FeCu8 [I4/mmm, tetragonal]
functional: DFT-r2SCAN
largest local spin moment inside an integration sphere: 3.05 μ_B

Ta4Pt5Ge5 [I-4, tetragonal]
functional: DFT-r2SCAN
net spin moment: 0.00 Bohr magnetons per atom

La3Pt4P4 [Immm, orthorhombic]
functional: DFT-r2SCAN
bulk resistivity times mean free path along the axis where the product is largest: 75.5 ×10⁻¹⁶ Ω m²

NiVTe2 [Pmna, orthorhombic]
functional: r2SCAN+SOC
orbital magnetic moment of vanadium with spins along the b axis: -0.022 μ_B

Sc5ZrZn4 [P4/mmm, tetragonal]
functional: DFT-r2SCAN
ħω_p (intraband, unscreened): 3.35 eV
minimum unscreened plasma energy over polarizations: 2.03 eV
energy of the lowest plasmon mode: 13.74 eV
absorptance averaged over the solar spectrum in the opaque limit: 46 %
T_vis of a 10 nm film: 29 %
width of the hyperbolic frequency range: 0.00 eV

LiAlSe2 [I-42d]
functional: DFT-r2SCAN
volume: 23.2 Å^3/atom

C22H18B2 [P2_1/c, monoclinic], at 2 gigapascals
functional: rVV10
average electron effective mass: 1.61 m_0

RuV3S6 [P6322]
functional: DFT-r2SCAN
d_NN(Ru–S): 2.36 Å
d_NN(V–S): 2.36 Å